Within r2SCAN+rVV10, AgGe3Te4 (Pm) is found to have a net magnetic moment of 0.00 μB/formula unit.
Within r2SCAN+U, W2O5 (#10) is found to have a net magnetic moment of 0.00 μB/formula unit.